DFT results

r2SCAN meta-GGA gives CoFeO(PO4) in Imma, orthorhombic a unit cell volume of 352.0 Å³ and a number of formula units Z of 4. HSE06 hybrid DFT predicts that EuPdZnAl2 in Fmm2 has a unit cell volume (20 atoms) of 405.8 Å³ and a volume per atom of 20.29 Å³. WC predicts that CuSc2AsS2 in I-4m2, tetragonal has a unit cell volume of 270.8 Å³ and a number of atoms in the cell of 12. r2SCAN+D3(BJ) predicts that Ag2CuSnSe4 in I-42m, tetragonal has a unit cell volume (Z = 2) of 398.8 Å³. DFT (PBEsol) gives Ta2WSiC4 in P3m1, trigonal a unit cell volume of 101.5 Å³ and a number of formula units Z of 1. r2SCAN meta-GGA predicts that Cu3ZrO4 in P-1, triclinic has a unit cell volume (80 atoms) of 892.8 Å³. r2SCAN meta-GGA predicts that BaNb2O6 in Pmma, orthorhombic has a unit cell volume of 254.2 Å³, a number of atoms in the cell of 18 and a volume per atom of 14.12 Å³. r2SCAN meta-GGA gives NbMo4N3 in C2/m, monoclinic a unit cell volume (16 atoms) of 188.3 Å³.